Computed values

According to r²SCAN, Sn5Ge2Pb3 [Imm2] (remark: without LO-TO splitting) has a highest Γ-point phonon frequency of 211 cm⁻¹.
According to r²SCAN, Ti5SiSb2 [I4/mcm] has a modulus of rigidity (G) of 73 GPa and an elastic modulus (E) of 184 GPa.
At the r²SCAN level, Zr4Co7Ga6 [Im-3m] shows an occupation n_4p per Ga atom of 2.5 and a barycentre of the filled part of the Ga 4p band referenced to the Fermi energy of -2.83 eV.
At the r2SCAN+U level, GaV2O4 [I41/amd] shows a max. AM spin splitting of 0.31 eV and an average altermagnetic (AM) splitting of opposite-spin bands of 0.065 eV.
At the r²SCAN level, La3Ag4Zn2 [C2/m] shows a C44 of 19.0 GPa, a C55 of 16.8 GPa, a C66 of 20.0 GPa, a C15 of -12.9 GPa, a C25 of -10.8 GPa and a C35 of -12.9 GPa.
According to r²SCAN, Ga3BN4 [Cm] has an elastic bulk modulus of 217 GPa.
According to r²SCAN, Fe2CoAl [F-43m] has a real part of the dielectric function at 633 nm of -2.8 and an imaginary dielectric function ε_2(633 nm) of 21.
According to r²SCAN, Zn3ScGaO6 [R3m] has an electron band mass of 0.34 m0.